compound	symmetry	system	method	remark	κL along a in a single 100 nm grain [W/m-K]	b-axis lattice thermal conductivity of a single 100 nm grain [W/m-K]	lattice thermal conductivity κL of an individual 100 nm crystallite along the c axis [W/m-K]
Nd4N2Te3	Pnma	at T = 300 K	r²SCAN+rVV10	-	0.79	1.4	0.80
KNaPrTaO5	P4/nmm	at T = 300 K	r2SCAN	-	2.4	2.4	1.4
Ba3Sc2O5S	P4/mmm	at T = 600 K	r2SCAN	-	2.1	2.1	0.89
AgAsTeO6	P-31c	at 300 K	r2SCAN	-	5.4	5.4	0.86
InSnSe	P-3m1	at T = 300 K	r²SCAN+rVV10	metallic, and in good metals electrons carry most of the heat; the lattice part leaves out scattering by electrons, so may be too high	3.7	3.7	0.57
NaFeAs (sodium iron arsenide)	P4/nmm	at T = 300 K	r2SCAN	-	4.6	4.6	1.8
BeZnSn2As4	I-42m	at T = 300 K	r2SCAN	-	8.6	8.6	5.6
GdAlO3 (gadolinium aluminate)	R-3c	at T = 300 K	r2SCAN	-	4.3	4.3	6.1